LaYIn₂Se₄ in P2/m; r2SCAN+SOC; spin splitting of the valence band 0.00 meV; valence-band spin-splitting coefficient α 0.00 eV Å; conduction-electron spin splitting 0.00 meV; spin-splitting strength α in the conduction band 0.00 eV Å
NpTaO₆ in C2/m; r2SCAN+SOC; spin splitting of the valence band 0.00 meV; valence-band spin-splitting coefficient α 0.00 eV Å; conduction-electron spin splitting 0.00 meV; spin-splitting strength α in the conduction band 0.00 eV Å
germanium(II) oxide in Pmn2₁; r2SCAN+SOC; spin splitting of the valence band 3 meV; conduction-electron spin splitting 26 meV
Ba₄ZrSe₆ in R3̄c; r2SCAN+SOC; spin splitting of the valence band 0.00 meV; valence-band spin-splitting coefficient α 0.00 eV Å; conduction-electron spin splitting 0.00 meV; spin-splitting strength α in the conduction band 0.00 eV Å
MgAl2Si6O16 in P1; r2SCAN+SOC; spin splitting of the valence band 1 meV; conduction-electron spin splitting 0.00 meV
boyleite (ZnSO₄·4H₂O); r2SCAN+SOC; spin splitting of the valence band 0.00 meV; valence-band spin-splitting coefficient α 0.00 eV Å; conduction-electron spin splitting 0.00 meV; spin-splitting strength α in the conduction band 0.00 eV Å
Cs₄CaHg₃F₁₂ in Im3̄m; r2SCAN+SOC; spin splitting of the valence band 0.00 meV; valence-band spin-splitting coefficient α 0.00 eV Å; conduction-electron spin splitting 0.00 meV; spin-splitting strength α in the conduction band 0.00 eV Å
Ba2Ti3S8 in C2/m; r2SCAN+SOC; spin splitting of the valence band 0.00 meV; valence-band spin-splitting coefficient α 0.00 eV Å; conduction-electron spin splitting 0.00 meV; spin-splitting strength α in the conduction band 0.00 eV Å